First-principles data

DD-RSH-CAM with spin-orbit coupling predicts that Mg2AlSbSe5 (P3m1) has an offset of the lowest direct gap above the band gap calculated with DD-RSH-CAM of 0.28 eV.
DD-RSH-CAM with spin-orbit coupling gives Ba<sub>3</sub>Ti<sub>2</sub>GeO<sub>9</sub> (Cm) an offset of the lowest direct gap above the band gap calculated with DD-RSH-CAM of 0.11 eV.
DD-RSH-CAM with spin-orbit coupling predicts that LiAgI<sub>2</sub> (Pmc2<sub>1</sub>) has an offset of the lowest direct gap above the band gap calculated with DD-RSH-CAM of 0.00 eV.
DD-RSH-CAM with spin-orbit coupling gives ZnInPS (I2<sub>1</sub>2<sub>1</sub>2<sub>1</sub>) an offset of the lowest direct gap above the band gap calculated with DD-RSH-CAM of 0.00 eV.
DD-RSH-CAM with spin-orbit coupling predicts that MgB2Se4 (I-4) has an offset of the lowest direct gap above the band gap calculated with DD-RSH-CAM of 0.00 eV.
DD-RSH-CAM with spin-orbit coupling gives α-BaZn<sub>2</sub>P<sub>2</sub> an offset of the lowest direct gap above the band gap calculated with DD-RSH-CAM of 0.00 eV.
DD-RSH-CAM with spin-orbit coupling gives ZnBe(SeCN)<sub>4</sub> (P2<sub>1</sub>) an offset of the lowest direct gap above the band gap calculated with DD-RSH-CAM of 0.05 eV.
DD-RSH-CAM with spin-orbit coupling predicts that Sr3SbI3 (Pm-3m) has an offset of the lowest direct gap above the band gap calculated with DD-RSH-CAM of 0.00 eV.
DD-RSH-CAM with spin-orbit coupling gives KAg<sub>2</sub>PS<sub>4</sub> (I-42m) an offset of the lowest direct gap above the band gap calculated with DD-RSH-CAM of 0.49 eV.
DD-RSH-CAM with spin-orbit coupling gives RbGeBrCl<sub>2</sub> (Pna2<sub>1</sub>) an offset of the lowest direct gap above the band gap calculated with DD-RSH-CAM of 0.11 eV.
DD-RSH-CAM with spin-orbit coupling gives ZnGaSiAs<sub>3</sub> (Cm) an offset of the lowest direct gap above the band gap calculated with DD-RSH-CAM of 0.20 eV.